Calculated properties

Calculations on Sc₅Ni₂Te (I4/mcm, no. 140) with DFT-r2SCAN yield a ρλ along the worst axis of 50.2 ×10⁻¹⁶ Ω m².

With DFT-r2SCAN, we obtain for Sc₆Pt₅Zn (Immm, no. 71) a free-carrier plasma energy without interband screening of 4.57 eV, a minimum Drude plasma frequency over polarization directions of 3.70 eV, a lowest plasmon frequency of 12.43 eV, a −Re(ε)/Im(ε) at a wavelength of 633 nm of 0.85, a solar absorptance of an opaque sample of 37 % and a T_lum (film thickness 10 nm) of 54 %.

Calculations on CuPtF₆ (R-3, no. 148) with SevenNet-l3i5 (machine-learned potential) yield an incompressibility of 30 GPa.

With DFT-HSE06, we obtain for the (001) surface of MgTiZn (P4/nmm) (10.3 Å film) a vacuum work function of 3.7 eV.

With r2SCAN with HSE06 band edges, we obtain for a substitutional Li atom in cubic diamond (C) a (0/−1) level relative to the valence band maximum of 2.44 eV, a (0/−1) level's depth below the conduction band minimum of 2.86 eV, a (−1/−2) level relative to the valence band maximum of 3.45 eV and a (−1/−2) level's depth below the conduction band minimum of 1.86 eV.

Calculations on C₇H₁₀N₂O₆ (C2/c, no. 15) with r2SCAN+rVV10 yield a me* of 6.10 m0.

Calculations on C₁₂H₁₂CoN₂O₆V₂ (P-1, no. 2) with r2SCAN+rVV10 yield a T_MFA of 31 K, a Curie–Weiss θ of -30 K, an energy span of the magnon dispersion of 2.5 meV and a maximum spin-wave velocity of 1.5 km/s.

Calculations on SrIrSi (P2₁3, no. 198) with DFT-r2SCAN yield a Sr 4d projected DOS at the Fermi level (states/eV per Sr atom) of 0.51, an Ir 5d projected DOS at the Fermi level (states/eV per Ir atom) of 0.61 and a Si 3p projected DOS at the Fermi level (states/eV per Si atom) of 0.68.

Calculations on YPtB₄ (I4/mmm, no. 139) with DFT-r2SCAN yield a real part of the relative permittivity at 633 nm of 3.2 and an imaginary relative permittivity (2nk) at 633 nm of 16.

With DFT-r2SCAN, we obtain for KSmP4O12 (C2/c) (at 300 K) a phononic part of the thermal conductivity of 1.1 W/m-K, a lattice thermal conductivity without isotope scattering of 1.1 W/m-K, a κL at 100 nm grain size of 1.1 W/m-K, a lattice thermal diffusivity (D_lat) of 0.57 mm²/s, a CV per unit volume of 2.00 MJ/(m³ K) and a heat-capacity-weighted anharmonic phonon linewidth as a percentage of frequency of 4.4.

Calculations on V₆Mo (R-3, no. 148) (ε_biax = +3% in the (0001) plane, all other strains zero) with DFT-r2SCAN (remark: without LO-TO splitting) yield a top zone-centre optical mode of 225 cm^-1.

Calculations on Fm-3m Ca(111) on P63/mmc BN(0001) with r2SCAN+rVV10 yield a shortest interatomic distance across the interface of 3.89 Å and an interface dipole Δ of 0.79 eV.